First-principles data

Within HSE06+D3, CaTe (calcium telluride) (space group P6$_3$/mmc) is found to have a total spin moment of 0.00 μB/formula unit. Within r2SCAN meta-GGA, Ti$_3$As$_2$Se (space group P6$_3$/mmc) is found to have a total spin moment of 0.00 μB/formula unit.